Calculated properties

At the SevenNet-l3i5 (machine-learned potential) level, C54 TiSi2 (space group Fddd) shows a unit cell volume of 340.1 Å³ and a number of formula units Z of 8. At the DFT (PBEsol) level, cadmium selenogallate (CdGa₂Se₄) (space group P-42m, #111) shows a unit cell volume of 177.0 Å³ and a number of formula units Z of 1. At the DFT (PBEsol) level, Si₂Sn (space group P2/m, #10) shows a unit cell volume of 292.8 Å³, a number of formula units Z of 4 and a volume per atom of 24.40 Å³. At the r2SCAN meta-GGA level, LiNi2AsP (space group Cmcm) shows a unit cell volume of 278.4 Å³ and a number of formula units Z of 4. According to DFT (PBEsol), protonated trititanate (Ti₃O₅(OH)₂) (space group C2/m, #12) has a cell volume V (48 atoms) of 551.0 Å³. At the r2SCAN meta-GGA level, PdS₂V (space group P-6m2, #187) shows a cell volume (Z = 1) of 63.72 Å³. According to HSEsol, GaLi₂NaP₂ (space group I-42d, #122) has a volume of the conventional unit cell (24 atoms) of 427.9 Å³. According to r²SCAN+D4, Br₄Ge₂Te₃ (space group P-3m1, #164) has a unit cell volume (Z = 1) of 286.4 Å³. At the PET-MAD-S 1.6 (machine-learned potential) level, AsFHg₂ (space group P-6m2, #187) shows a conventional cell volume of 93.50 Å³ and a number of formula units Z of 1. At the r2SCAN meta-GGA level, Cs2BiGaBr6 (space group Fm-3m) shows a conventional cell volume (Z = 4) of 1541 Å³ and a volume per atom of 38.53 Å³. According to DFT (PBEsol), HfMoO₈Ru₂ (space group P2/m, #10) has a volume of the conventional unit cell (12 atoms) of 132.8 Å³. According to DFT (PBEsol), chalcopyrite copper aluminum selenide has a cell volume V (Z = 4) of 341.4 Å³.